Computed values

Task: estimate the PET-OMat-S (machine-learned potential) result for B6AsSb5 in P3m1.
Answer: unit-cell volume 211.7 Å³, number of atoms in the cell 12 and volume per atom 17.64 Å³